{"formula": "tetragonal CaMg3Rh4N4", "sg": "I-42m", "xc": "TPSS", "remark": "doubtful: it includes the strain energy of another functional's geometry", "energy of mixing from CaRhN and MgRhN in the P42/mmc structure [meV/atom]": 0.508}